First-principles data

compound & space group & method & result \\
\hline
W2TiS5Te & #8 & r²SCAN+D3(BJ) & cell volume 356.9 Å³; number of atoms in the cell 18; volume per atom 19.83 Å³ \\
Ag2Hg2SiTeSe2S2 & #5 & r2SCAN & cell volume 1036 Å³; number of atoms in the cell 40; volume per atom 25.91 Å³ \\
VFeCo & #107 & r2SCAN & cell volume (6 atoms) 72.06 Å³ \\
Cu2ZnSiS2Te2 & C2 & PBEsol & cell volume 343.2 Å³; number of atoms in the cell 16 \\
Ba2HfNbC2ON & Pmma & r2SCAN & cell volume (16 atoms) 283.4 Å³ \\
Mg6In8Ga & R-3 & r2SCAN & cell volume (hexagonal axes) 1106 Å³; number of formula units Z 3 \\
Cu3TeS3I & #160 & r²SCAN+rVV10 & cell volume (hexagonal axes) 508.8 Å³; number of formula units Z 3 \\
HfZrSi2O8 & #38 & r2SCAN & cell volume 267.2 Å³; number of formula units Z 2 \\
Na & Im-3m & PBEsol+SOC & cell volume 72.53 Å³; number of atoms in the cell 2 \\
CuBS2 & #122 & vdW-DF-cx & cell volume (Z = 4) 223.7 Å³ \\
MgB2O4 & #87 & HSE06 & cell volume 135.3 Å³; number of atoms in the cell 14 \\
CuNbCl6 & #143 & r²SCAN+D4 & cell volume (Z = 1) 197.0 Å³; volume per atom 24.62 Å³ \\
SrSn5Te6 & #12 & r2SCAN & cell volume 803.9 Å³; number of atoms in the cell 24 \\
HfAu4Al & #65 & PBEsol & cell volume 205.2 Å³; number of formula units Z 2 \\
MoPtPdNi & #99 & r2SCAN & cell volume (Z = 1) 55.89 Å³ \\
LaCo4B4 & P42/n & r2SCAN & cell volume 189.4 Å³; number of atoms in the cell 18 \\
CsCaBrCl2 & #127 & r2SCAN & cell volume 332.4 Å³; number of atoms in the cell 10 \\
Sr2IrO4 & #139 & BEEF-vdW & cell volume 202.6 Å³; number of formula units Z 2 \\
ordered PbHgS0.5Se1.5 & #160 & PET-OMat-S (machine-learned potential) & cell volume (hexagonal axes, 24 atoms) 816.3 Å³ \\
Ag2ScGaSSe3 & P1 & PET-OMat-S (machine-learned potential) & cell volume (Z = 1) 207.7 Å³ \\
Ti4CoP & #97 & PBEsol & cell volume (12 atoms) 170.1 Å³ \\
Ba2TaN3 & #15 & r2SCAN & cell volume (48 atoms) 973.0 Å³; volume per atom 20.27 Å³ \\
Ga3AlSb4 & #25 & SevenNet-l3i5 (machine-learned potential) & cell volume 237.4 Å³; number of formula units Z 1 \\
L21 YAu2In & - & SCAN & cell volume (Z = 4) 330.1 Å³ \\